Calculated properties

formula & symmetry & theory & largest Pockels coefficient [pm/V] & largest n3r [pm/V] & largest n3r over the permittivity along the field [pm/V] \\
\hline
HgP2 & R3m & r2SCAN and r2SCAN+rVV10 & 5.28 & 401 & 22.6 \\